Calculated properties

| Crystal | Space group | Method | Result |
|---|---|---|---|
| Tl2Ge2Se3 | R-3m, No. 166 | DFT-r2SCAN | cell volume (hexagonal axes, 21 atoms) 560.5 Å³ |
| Be8BCl3F16 | Pmm2, No. 25 | DFT-r2SCAN | cell volume 532.3 Å³; number of formula units Z 1; volume per atom 19.01 Å³ |
| rock salt RbCl | Fm-3m, No. 225 | LAK | cell volume (Z = 4) 281.9 Å³ |
| B2 NiSi | - | DFT-PBE | cell volume 22.87 Å³; number of atoms in the cell 2 |
| ZrSb2 | I4/mcm, No. 140 | DFT-PBEsol | cell volume (Z = 4) 282.3 Å³ |
| SrCaCdAsSb | Cmc21, No. 36 | DFT-PBEsol | cell volume (Z = 4) 568.2 Å³ |
| Ca16Ge15SiN32 | I-4, No. 82 | r2SCANh | cell volume (128 atoms) 1663 Å³ |
| UCo4Pb | F-43m, No. 216 | DFT-PBEsol | cell volume 330.9 Å³; number of atoms in the cell 24 |
| Ba2PbO4 | Pbam | DFT-PBEsol | cell volume 245.5 Å³; number of formula units Z 2 |
| PbSc3Ti4NbO16 | P-1, No. 2 | DFT-r2SCAN | cell volume 656.5 Å³; number of formula units Z 2 |
| LaY4P5 | R-3m, No. 166 | DFT-r2SCAN | cell volume (hexagonal axes) 716.9 Å³; number of atoms in the cell 30 |
| TaNbC2 | P-6m2, No. 187 | MACE-MPA-0 (machine-learned potential) | cell volume 52.24 Å³; number of formula units Z 1; volume per atom 13.06 Å³ |
| Mg2AsCl | P3m1, No. 156 | DFT-PBEsol | cell volume 91.43 Å³; number of formula units Z 1 |
| Ti2SnS5 | C2/m, No. 12 | r2SCAN+rVV10 | cell volume 696.3 Å³; number of formula units Z 4; volume per atom 21.76 Å³ |
| RuRh3Sn8 | P422 | DFT-r2SCAN | cell volume (Z = 1) 235.9 Å³ |
| GeSiS3 | P21/c | r2SCAN+rVV10 | cell volume 462.6 Å³; number of formula units Z 4 |
| Na9Ga4 | Cmcm, No. 63 | DFT-r2SCAN | cell volume (52 atoms) 1344 Å³ |
| Pb2P3O10 | Cm | DFT-r2SCAN | cell volume 399.9 Å³; number of formula units Z 2 |
| GaO | Immm, No. 71 | PET-OMat-S (machine-learned potential) | cell volume (8 atoms) 112.5 Å³ |
| LiBiTe2 | R-3m, No. 166 | r2SCAN+rVV10 | cell volume (hexagonal axes) 351.5 Å³; number of atoms in the cell 12 |
| SrCu2Sn2 | C2/m, No. 12 | WC | cell volume (10 atoms) 220.1 Å³; volume per atom 22.01 Å³ |
| TiSi4C5 | R3m, No. 160 | PET-OMat-S (machine-learned potential) | cell volume (hexagonal axes, 30 atoms) 331.6 Å³; volume per atom 11.05 Å³ |
| Al2CoNi | P4/mmm, No. 123 | rSCAN | cell volume (Z = 1) 46.14 Å³ |
| Sr3SnI8 | P3m1 | rev-vdW-DF2 | cell volume (Z = 1) 528.3 Å³ |